r²SCAN, with independent particles predicts that Hf5C4N in Immm, no. 71 has a film k at 365 nm of 1.62 and a film RI at 365 nm of 2.78.

r²SCAN gives the (201) surface plane of Sr3Pd2Cu in Pnma, no. 62 an E_surf of 0.61 J m-2.

r²SCAN+rVV10 gives the (201) surface plane of SrLa3Te4 in Cmmm, no. 65 (SrLa3Te4 termination above SrLa3Te4) an E_surf of 0.55 J m-2.

r²SCAN gives Ag2As2O7 in C2/c, no. 15 an elastic stiffness C11 of 50.5 GPa, an elastic stiffness C12 of 38.3 GPa, an elastic stiffness C13 of 39.6 GPa, an elastic stiffness C22 of 129 GPa, an elastic stiffness C23 of 63.2 GPa and an elastic stiffness C33 of 85.4 GPa.

r²SCAN predicts that Tl2Zn(SeO4)2·6H2O in P21/c, no. 14 has a principal EFG component Vzz at the Se site of -1.66 ×10²¹ V/m² and an EFG asymmetry (Se) of 0.57.

r²SCAN + spin-orbit coupling predicts that CsBa2IO6 in R-3, no. 148 has a spin-orbit-induced spin splitting in the valence band of 0.00 meV, a valence-band spin-splitting coefficient α of 0.00 eV Å, a spin splitting ΔCB of 0.00 meV and a CB spin-splitting coefficient α of 0.00 eV Å.

r²SCAN predicts that Sc12V8C19 in R-3m has a compression modulus of 190 GPa.

HSE06 + spin-orbit coupling predicts that mobile electrons in SrYCuTe2Se in Cmcm, no. 63 has a peak thermoelectric power factor per relaxation time at 300 K of 3.2 ×10¹⁰ W/(m K² s), a peak thermoelectric power factor per relaxation time at 600 K of 8.8 ×10¹⁰ W/(m K² s) and a peak thermoelectric power factor per relaxation time at 900 K of 16 ×10¹⁰ W/(m K² s).

HSE gives AlGa2PAs2 in I-4m2, no. 119 (ε_[100] = +1%, uniaxial) a calculated minimum vertical band gap of 2.140 eV.

r²SCAN gives ZrNi4As2 in P42/mnm, no. 136 a principal EFG component Vzz at the Zr site of -2.78 ×10²¹ V/m², an EFG asymmetry (Zr) of 0.14, a modulus of the zirconium nuclear quadrupole coupling e²Qq/h of 11.8 MHz, a frequency of the uppermost Zr NQR line of 3.54 MHz, a principal EFG component Vzz at the Ni site of -1.73 ×10²¹ V/m² and an EFG asymmetry (Ni) of 0.87.

r²SCAN predicts that sigma-Ni2P2O7 (remark: not the ground state) has a total magnetic moment per atom of 0.36 μ_B/atom.

r²SCAN+D3(BJ) predicts that C4H8N10O8 in P-1 (at 2 GPa) has a distance from carbon to the furthest atom in its first coordination sphere of 1.441 Å and a dilatation ΔV/V of -7.841 %.

r²SCAN gives Ba6Rh2Au in P-31m, no. 162 a number of electrons outside the atoms per formula unit of 0.09.

r²SCAN gives Fe6AlSi5 in Immm, no. 71 an elastic stiffness C11 of 488 GPa, an elastic stiffness C12 of 149 GPa, an elastic stiffness C13 of 167 GPa, an elastic stiffness C22 of 502 GPa, an elastic stiffness C23 of 150 GPa and an elastic stiffness C33 of 488 GPa.

HSE06+D3(BJ) predicts that TiZr3S4Se4 in P3m1, no. 156 has an average volume per atom of 21.9 Å3/atom.

r²SCAN gives Mg2Pt2Zn3 in C2/m a PDOS(EF) of platinum 5d orbitals per eV per atom of Pt of 0.18 and a PDOS(EF) of zinc 3d orbitals per eV per atom of Zn of 0.009.